First-principles data

Calculations on orthorhombic ordered CaSe₀.₈S₀.₂ [Immm] (at 300 K) with r2SCAN+rVV10 yield a lattice thermal conductivity along the a axis of 12 W/mK, a lattice thermal conductivity κl in the b direction of 13 W/mK and a κL along c of 8.9 W/mK. With DFT (r2SCAN), we obtain for Mg3WO6 [R-3] (at 300 K) a lattice thermal conductivity along the a axis of 3.8 W/mK, a lattice thermal conductivity κl in the b direction of 3.8 W/mK and a κL along c of 3.4 W/mK. Experiment gives LiF (Fm-3m) a thermal conductivity of 10 W/(m K) (single crystal, 273 K). Calculations on LiF [Fm-3m] (at 300 K) with DFT (r2SCAN) yield a phonon thermal conductivity (κph) of 15 W/mK, a lattice thermal conductivity κl in the absence of isotopic disorder of 15 W/mK, a κph with boundary scattering for 100 nm grains of 12 W/mK, a lattice contribution to the thermal diffusivity of 3.6 mm²/s, a volumetric heat capacity at constant volume of 4.18 MJ/(m³ K) and a heat-capacity-weighted anharmonic linewidth-to-frequency ratio in percent of 4.6. With r2SCAN+U, we obtain for O3-NaCrO₂ (at 300 K) a lattice thermal conductivity along the a axis of 32 W/mK, a lattice thermal conductivity κl in the b direction of 32 W/mK and a κL along c of 11 W/mK. Calculations on monoclinic Fe₅O₈ [C2/m] (at 600 K) with r2SCAN+U yield a lattice thermal conductivity along the a axis of 2.7 W/mK, a lattice thermal conductivity κl in the b direction of 3.7 W/mK and a κL along c of 3.7 W/mK. Calculations on triclinic YFeW₂O₈ [P1̄] (at 600 K) with r2SCAN+U yield a lattice thermal conductivity along the a axis of 2.1 W/mK, a lattice thermal conductivity κl in the b direction of 1.4 W/mK and a κL along c of 1.6 W/mK. Calculations on orthorhombic MnGaSe₃ [Cmc2₁] (at 600 K) with r2SCAN+rVV10 (remark: metallic, and in good metals electrons carry most of the heat; the lattice part leaves out scattering by electrons, so may be too high) yield a phonon thermal conductivity (κph) of 1.8 W/mK, a lattice thermal conductivity κl in the absence of isotopic disorder of 1.8 W/mK, a κph with boundary scattering for 100 nm grains of 1.5 W/mK, a lattice contribution to the thermal diffusivity of 1.0 mm²/s, a volumetric heat capacity at constant volume of 1.79 MJ/(m³ K) and a heat-capacity-weighted anharmonic linewidth-to-frequency ratio in percent of 3.6. Calculations on monoclinic Li₂B₂O₄(OH)₄ [P2₁/c] (at 300 K) with r2SCAN+rVV10 yield a lattice thermal conductivity κl in the b direction of 3.6 W/mK and a κL along c of 3.5 W/mK. Calculations on MgV2O5 [Cmcm] (at 600 K) with r2SCAN+U yield a lattice thermal conductivity along the a axis of 3.8 W/mK, a lattice thermal conductivity κl in the b direction of 2.5 W/mK and a κL along c of 3.5 W/mK. Calculations on La2SiO5 [C2/c] (at 300 K) with DFT (r2SCAN) yield a lattice thermal conductivity along the a axis of 1.6 W/mK, a lattice thermal conductivity κl in the b direction of 1.9 W/mK and a κL along c of 1.9 W/mK. With DFT (r2SCAN), we obtain for MoSi2-type OsAl₂ (at 600 K) a phonon thermal conductivity (κph) of 11 W/mK, a lattice thermal conductivity κl in the absence of isotopic disorder of 11 W/mK, a κph with boundary scattering for 100 nm grains of 7.5 W/mK, a lattice contribution to the thermal diffusivity of 3.8 mm²/s, a volumetric heat capacity at constant volume of 2.88 MJ/(m³ K) and a heat-capacity-weighted anharmonic linewidth-to-frequency ratio in percent of 1.7. With DFT (r2SCAN), we obtain for monoclinic Sc₂O₂(SeO₃) [P2₁/c] (at 300 K) a phonon thermal conductivity (κph) of 3.8 W/mK, a lattice thermal conductivity κl in the absence of isotopic disorder of 3.8 W/mK, a κph with boundary scattering for 100 nm grains of 2.7 W/mK, a lattice contribution to the thermal diffusivity of 1.6 mm²/s, a volumetric heat capacity at constant volume of 2.32 MJ/(m³ K) and a heat-capacity-weighted anharmonic linewidth-to-frequency ratio in percent of 1.8.